DFT results

Compound	Space group	System	Theory	Remark	Result
TlAgCd2Cl8	P2/m, No. 10	-	r2SCAN+rVV10	-	distance to the next valence band 0.01 eV
Ca3La2Rh2	C2/m, No. 12	-	DFT (r2SCAN)	-	nearest neighbours (La–Rh) 2.67 Å; nearest neighbours (Ca–Rh) 3.11 Å
Hf3TiO8	C2/m, No. 12	-0.8% biaxial strain in the (001) plane	r2SCAN+D3(BJ)	-	lowest optical phonon at the zone centre (negative if imaginary) 73.95 cm⁻¹; mean electronic relative permittivity 4.948; long-wavelength refractive index (mean over directions) 2.224
SrHfVO5	C2/c	-	r2SCAN+U	-	field gradient Vzz (Sr) 11.9 ×10²¹ V/m²; field gradient's asymmetry (Sr) 0.47; quadrupole coupling size (Sr) 87.8 MHz; highest NQR line (Sr) 14.4 MHz; field gradient Vzz (Hf) -36.9 ×10²¹ V/m²; field gradient's asymmetry (Hf) 0.08
SrGeN2	Pbca, No. 61	-	DFT (r2SCAN)	-	mean electron mass 0.32 m_e
HfGa5	Cmmm	on the lattice of HfAl5	DFT (r2SCAN)	-	lowest optical phonon at the zone centre (negative if imaginary) 51.62 cm⁻¹
potarite (PdHg)	P4/mmm	-	DFT-LDA	-	shear modulus 46 GPa; Young's modulus 127 GPa
ScZr3N5	Cm	-	DFT (r2SCAN)	-	volume 13.3 Å³/atom
ScPt2Ga	I4/mmm, No. 139	-	rev-vdW-DF2	-	energy of formation -0.98 eV/atom
K2CrBr4	P4/mmm, No. 123	-	r2SCAN+U+rVV10	-	electrons per atom (filled shells, K 3p) 6.0; band centre from the valence band top (filled shells, K 3p) -12.34 eV; electrons per atom (filled shells, Cr 3d) 4.7; band centre from the valence band top (filled shells, Cr 3d) -0.95 eV; electrons per atom (filled shells, Br 4p) 5.6; band centre from the valence band top (filled shells, Br 4p) -1.73 eV
Ba9In4N	I4/m, No. 87	-	DFT (r2SCAN)	-	nearest neighbours (Ba–N) 2.67 Å; nearest neighbours (Ba–In) 3.59 Å
CoNiAu2Cu2In2	P-4m2	1 + 1 superlattice	DFT (PBEsol)	not the ground state	energy of formation -0.02 eV/atom
layered perovskite Sr2Nb2O7	Cmc2_1, No. 36	-2% uniaxial strain along [100]	SevenNet-0 (machine-learned potential)	-	energy relative to the unstrained cell 3.080 meV/atom; uniaxial stress, positive in tension -3.182 GPa
film of CrSi2(10-10) on SiGe(110)	-	-	r2SCAN+rVV10	-	shortest distance across 2.30 Å
MgCdTe2	R3m, No. 160	p-type conduction	HSE06+SOC	-	highest power factor over relaxation time (300 K) 6.5 ×10¹⁰ W/(m K² s); highest power factor over relaxation time (600 K) 18 ×10¹⁰ W/(m K² s); highest power factor over relaxation time (900 K) 30 ×10¹⁰ W/(m K² s)
K2Ta3Cl9	C2/m, No. 12	-	r2SCAN+rVV10	-	elastic constant (C44) -0.1 GPa; elastic constant (C55) 9.4 GPa; elastic constant (C66) 6.3 GPa; elastic constant (C15) 2.6 GPa; elastic constant (C25) -1.6 GPa; elastic constant (C35) 1.3 GPa
ZrTiFe4	F-43m, No. 216	-	DFT (r2SCAN)	-	energy of formation -0.21 eV/atom
Ni3Au2CuSn6	P-3m1, No. 164	neutral Au vacancy, 36-atom cell	hybrid DFT (HSE06)	-	density of states within about 0.4 eV of the Fermi level 0.344 states/eV per atom
Hf3Al	Pmmn, No. 59	-	MACE-MPA-0 (machine-learned potential)	-	energy of formation -0.21 eV/atom
LaMn2CmO6	Pmc2_1, No. 26	-	r2SCAN+U	-	electron mass (along a) 0.46 m_e; electron mass (along b) 2.6 m_e; electron mass (along c) 3.2 m_e
La2Cu	Cmcm, No. 63	-	DFT (r2SCAN)	-	width of hyperbolic range 0.00 eV; mean interband ε2 from 800 to 2500 nm 46
Sc3TaFe8	P3m1, No. 156	-	DFT (r2SCAN)	-	states at Fermi level with spin-orbit coupling 0.33 per eV per atom; cohesive energy with spin-orbit coupling 4.84 eV/atom
Rb4Hf5O12	P-3m1, No. 164	-	DFT (r2SCAN)	-	calculated least direct gap with spin-orbit coupling 4.22 eV
BaAg3Ga	I4mm, No. 107	-	DFT (PBEsol)	-	resistivity times mean free path, ρλ (along c) 23.68 10⁻¹⁶ Ω m²